Computed values

compound  symmetry  case  theory  remark  formation energy [eV per atom]
Nd1 Pd2 Si1  Pnma, no. 62  -  r2SCAN meta-GGA  -  -0.94
O3 Pb2 Zn1  P-3m1, no. 164  -  SevenNet-0+D3(BJ) (machine-learned potential)  -  -1.03
As1 I1 Mg1 Zn1  P3m1, no. 156  -  r2SCAN meta-GGA  -  -0.65
Co2 Cu2 In3 Sb3  P3m1, no. 156  -  r2SCAN meta-GGA  doubtful: it includes the strain energy of another functional's geometry  0.03
Cs1 Na1 Te1  P-6m2, no. 187  -  AM05  -  -0.91
As4 In2 Mg1 Sn1  Aem2, no. 39  -  PET-MAD-S 1.6 (machine-learned potential)  -  -0.38
Ag2 Mg1 S4 Si1  I-4, no. 82  -  r²SCANh  -  -0.82
K3AlGa2Sb3H3  Cm  -  r2SCAN meta-GGA  -  -0.42
Sr₂Ru₀.₄₆₇Rh₀.₅₃₃O₄  I4/mmm, no. 139  random-alloy phase  r2SCAN meta-GGA  -  -2.30
Fe1 K1 O4 P1  P2₁/c, no. 14  -  r²SCAN+U  -  -2.32
MgCd3Te4  I-42m  -  HSEsol  -  -0.66
ordered NiGe₀.₅Si₁.₅  P4/nmm, no. 129  -  r2SCAN meta-GGA  -  -0.28
Hf1 Li1 Pu1 S4  Imma, no. 74  -  r2SCAN meta-GGA  -  -1.88
Ag6 Ga2 Mg3  C2/m, no. 12  -  r2SCAN meta-GGA  -  -0.07
Al5 Ge1 Pt3  P3m1, no. 156  -  r2SCAN meta-GGA  -  -0.88
In3 Pd4 Y2  P-3m1, no. 164  -  r2SCAN meta-GGA  -  -0.77
Ag2 Cu1 Lu3 O6  C2/m, no. 12  -  r2SCAN meta-GGA  -  -2.50
Br9 Cs3 Mg1 Pb2  P-3m1, no. 164  -  r²SCAN+rVV10  -  -1.60
In5BAs2Sb4  P3m1  -  r2SCAN meta-GGA  -  0.03
LaYCuZn  P4mm  -  r2SCAN meta-GGA  -  -0.25
Fe1 O6 Pd1 Sr2  R-3, no. 148  -  r2SCAN meta-GGA  -  -1.92
K2CrH5  P4/mmm  -  HSE06 hybrid DFT  not the ground state  -0.24
F1 Li1 Se1 Sr1  P4/nmm, no. 129  -  WC  -  -2.48
Cs5AuCl4  C2/m  -  r²SCAN-L  doubtful: it includes the strain energy of another functional's geometry  -1.80
Br2 C4 F6 Te1  C2/c, no. 15  -  AM05  doubtful: it includes the strain energy of another functional's geometry  -0.72
Ge1 N3 Ti4  P6₃/mmc, no. 194  -  r2SCAN meta-GGA  -  -1.62
Al1 As1 In1 P1  Pmm2, no. 25  -  r2SCAN meta-GGA  -  -0.52
C3 Nb2 Si3 W4  P3m1, no. 156  -  TM  -  -0.22
RbBeCl3  Cmc21  -  PET-OMat-S (machine-learned potential)  -  -1.87
ordered In₀.₂Al₀.₈P  I-4m2, no. 119  -  MACE-MPA-0 (machine-learned potential)  -  -0.54
Bi8SeS5  C2/m  -  MACE-MPA-0 (machine-learned potential)  doubtful: it includes the strain energy of another functional's geometry  -0.25
Cl1 F1 H1 Na1  Pmn2₁, no. 31  -  r²SCAN+D3(BJ)-ATM  -  -1.89